With PET-OMat-S+D3(BJ) (machine-learned potential), we obtain for rutile TiO2 (P42/mnm) a unit cell volume (Z = 2) of 63.04 Å³ and a volume per atom of 10.51 Å³. Calculations on InVO₂F₄ (P2/c, no. 13) with r2SCAN+rVV10 yield a volume of the conventional unit cell (Z = 4) of 406.7 Å³. Calculations on KY₃ThCoNi₂C₉ (Pmn2₁, no. 31) with DFT (r2SCAN) yield a cell volume (34 atoms) of 492.7 Å³. Calculations on VTaNbC₃ (P3m1, no. 156) with MACE-MPA-0 (machine-learned potential) yield a unit cell volume (6 atoms) of 63.67 Å³. With PET-OMat-S (machine-learned potential), we obtain for MgCdSnGeO₆ (R3, no. 146) a unit cell volume (hexagonal axes) of 342.4 Å³ and a number of formula units Z of 3. Calculations on K₃NaSn₃Se₈ (P4/nbm, no. 125) with DFT (r2SCAN) yield a volume of the unit cell of 935.4 Å³ and a number of formula units Z of 2. With r2SCAN+rVV10, we obtain for VPS₄ (P1̄, no. 2) a unit-cell volume of 242.6 Å³, a number of atoms in the cell of 12 and a volume per atom of 20.22 Å³. Calculations on CaAg₃Ga₂ (Cmmm, no. 65) with DFT (PBEsol) yield a conventional cell volume of 227.8 Å³, a number of atoms in the cell of 12 and a volume per atom of 18.98 Å³. Calculations on Y5Ge4 (C2/m) with DFT (r2SCAN) yield a conventional cell volume (18 atoms) of 428.7 Å³. Calculations on PbCeTeO₆ (Pna2₁, no. 33) with DFT (PBEsol) yield a unit cell volume (Z = 4) of 539.3 Å³. Calculations on CrTa₂O₇ (Cm, no. 8) with PBE+U yield a cell volume V (60 atoms) of 811.2 Å³. Calculations on rubidium metaarsenite (Pbcm, no. 57) with DFT (r2SCAN) yield a unit-cell volume of 317.6 Å³, a number of formula units Z of 4 and a volume per atom of 19.85 Å³. With MACE-MPA-0 (machine-learned potential), we obtain for Al2PAs (P3m1) a conventional cell volume of 88.23 Å³, a number of formula units Z of 1 and a volume per atom of 22.06 Å³. With DFT (PBE), we obtain for tetragonal PbTiO3 (P4mm) (remark: doubtful: it relaxed to a cell whose proportions differ from the given one's by over 8%) a unit cell volume of 70.27 Å³ and a number of formula units Z of 1. With DFT-LDA, we obtain for NbMo (Pm3̄m, no. 221) a unit cell volume of 32.04 Å³ and a number of atoms in the cell of 2. Calculations on Rb₂Sn₂Te₃ (P2₁/c, no. 14) with r2SCANh yield a unit cell volume (Z = 4) of 1163 Å³.